Calculated properties

Mg$_3$SeO$_6$ in R$\bar{3}$, #148, at 300 K / r²SCAN / lattice component of thermal conductivity (κ$_l$) 12 W m-1 K-1 / phonon thermal conductivity of the isotopically pure crystal 12 W m-1 K-1 / κ$_{ph}$ with boundary scattering for 100 nm grains 7.7 W m-1 K-1 / lattice contribution to the thermal diffusivity 4.2 mm²/s / C$_V$/V 2.88 MJ/(m³ K) / heat-capacity-weighted anharmonic linewidth (% of frequency) 1.4